Calculated properties

Crystal	Method	Result
trigonal MgCl<sub>2</sub>(0001)/rhombohedral AlF<sub>3</sub>(0001)	r²SCAN+rVV10 with HSE06 band edges	E<sub>v</sub>(MgCl<sub>2</sub>) - E<sub>v</sub>(AlF<sub>3</sub>) 5.51 eV; E<sub>c</sub>(MgCl<sub>2</sub>) - E<sub>c</sub>(AlF<sub>3</sub>) 1.76 eV
cubic PbSe(100)/trigonal HfS<sub>2</sub>(0001)	r²SCAN+rVV10 with HSE06 band edges	E<sub>v</sub>(PbSe) - E<sub>v</sub>(HfS<sub>2</sub>) 1.69 eV
Pbam Bi2Al4O9(001) on P213 ZrOS(100), fit 3	r²SCAN+rVV10 with HSE06 band edges	E<sub>v</sub>(Bi<sub>2</sub>Al<sub>4</sub>O<sub>9</sub>) - E<sub>v</sub>(ZrOS) -0.368 eV; E<sub>c</sub>(Bi<sub>2</sub>Al<sub>4</sub>O<sub>9</sub>) - E<sub>c</sub>(ZrOS) 0.00963 eV
Fddd RuGa2(001) on Fm-3m GeTe(111)	r²SCAN+rVV10 with HSE06 band edges	E<sub>v</sub>(RuGa<sub>2</sub>) - E<sub>v</sub>(GeTe) 0.329 eV; E<sub>c</sub>(RuGa<sub>2</sub>) - E<sub>c</sub>(GeTe) 0.637 eV
tetragonal GeO<sub>2</sub>(100)/monoclinic ZrO<sub>2</sub>(110)	r²SCAN+rVV10 with HSE06 band edges	E<sub>v</sub>(GeO<sub>2</sub>) - E<sub>v</sub>(ZrO<sub>2</sub>) -0.74 eV; E<sub>c</sub>(GeO<sub>2</sub>) - E<sub>c</sub>(ZrO<sub>2</sub>) -2.19 eV
orthorhombic SrBi<sub>2</sub>Ta<sub>2</sub>O<sub>9</sub>(100)/cubic GaAs(100)	r²SCAN+rVV10 with HSE06 band edges	E<sub>v</sub>(SrBi<sub>2</sub>Ta<sub>2</sub>O<sub>9</sub>) - E<sub>v</sub>(GaAs) -2.55 eV; E<sub>c</sub>(SrBi<sub>2</sub>Ta<sub>2</sub>O<sub>9</sub>) - E<sub>c</sub>(GaAs) -0.12 eV
cubic ZnFe<sub>2</sub>O<sub>4</sub>(100)/tetragonal AgAlS<sub>2</sub>(101)	r²SCAN+rVV10 with HSE06 band edges	E<sub>v</sub>(ZnFe<sub>2</sub>O<sub>4</sub>) - E<sub>v</sub>(AgAlS<sub>2</sub>) -1.03 eV; E<sub>c</sub>(ZnFe<sub>2</sub>O<sub>4</sub>) - E<sub>c</sub>(AgAlS<sub>2</sub>) -1.33 eV
Pmn21 Cu2MgSiS4(010) on I-42d CuGaS2(101)	r²SCAN+rVV10 with HSE06 band edges	E<sub>v</sub>(Cu<sub>2</sub>MgSiS<sub>4</sub>) - E<sub>v</sub>(CuGaS<sub>2</sub>) -0.276 eV; E<sub>c</sub>(Cu<sub>2</sub>MgSiS<sub>4</sub>) - E<sub>c</sub>(CuGaS<sub>2</sub>) 0.647 eV